wurtzite AlN (P63mc), Mg on Al's site next to O on N's site; HSE06 (remark: shallow levels aren't counted); highest stable charge: 1 e; lowest stable charge: 0 e
Bi3Br7Te (P3m1); r2SCAN+rVV10; nearest neighbours (Bi–Br): 2.89 Å; nearest neighbours (Bi–Te): 3.01 Å
Zr8Bi (Cmcm), (100) surface; r2SCAN; surface energy: 1.49 J/m2
Mg2SrZn3 (Cmcm); r2SCAN; absorption of a small sphere in water (400 to 700 nm): 15 μm²/μm³; absorption of a small sphere in water (700 to 1350 nm): 3.9 μm²/μm³
Ca2Ni4RhSb3 (P-4m2); r2SCAN; mean Bader charge (Ca): 1.41 e; mean Bader charge (Ni): -0.32 e; mean Bader charge (Rh): -0.58 e; mean Bader charge (Sb): -0.32 e
manganese thiochromite (C2/m); r2SCAN; mean linear thermal expansion at 300 K: 11.0 ppm/K; mean linear thermal expansion from 300 to 1000 K: 11.8 ppm/K; fully quasi harmonic thermal expansion at 300 K: 11.4 ppm/K; mean Gruneisen parameter at 300 K: 1.07; thermal pressure at 300 K: 2.3 MPa/K; zero point swelling: 0.59 % of volume
Ca3O8Ta2 (R-3m); r2SCAN; formation energy: -3.18 eV/atom
H7K3Ru (Fmm2); r2SCAN; calculated band gap: 3.04 eV
Sc3SnO (Pm-3m); r2SCAN; elastic constant (C11): 136 GPa; elastic constant (C12): 94.1 GPa; elastic constant (C44): 44.7 GPa
Br9Cd2Cs3Sr (P-3m1); r2SCAN+rVV10; volume: 35.6 Å³/atom
BaTi4O9 (Pmmn), C on O's site, site 2b at 0.25 0.75 0.16, in the growth that favours it most; r2SCAN with HSE06 band edges (remark: further charges may be stable); formation energy with Fermi level at valence band top (charge +4): -8.50 eV; formation energy with Fermi level at valence band top (charge +3): -5.03 eV; formation energy with Fermi level at valence band top (charge +2): -1.85 eV; formation energy with Fermi level at valence band top (charge 0): 4.50 eV; formation energy with Fermi level at valence band top (charge -1): 7.68 eV
BCSc (Immm); r2SCAN; permittivity at 633 nm (ε1): -2.2; permittivity at 633 nm (ε2): 19
AgLaSi3Sr (Fmmm); r2SCAN; bulk modulus: 74 GPa
Al11Zr5 (P4mm); r2SCAN; elastic constant (C11): 204 GPa; elastic constant (C12): 66.6 GPa; elastic constant (C13): 56.4 GPa; elastic constant (C33): 211 GPa; elastic constant (C44): 91.4 GPa; elastic constant (C66): 89.5 GPa
Li2ZnGeSe4 (Pc), at 300 K; r2SCAN; cubic forces at classical thermal displacements percent of harmonic: 21; four phonon percent of heat carrying phonons scattering: 11; tunnelling percent of conductivity: 2
TiV2Sb (P42/mmc); HSE06; lowest optical phonon at the zone centre (negative if imaginary): 74.80 cm⁻¹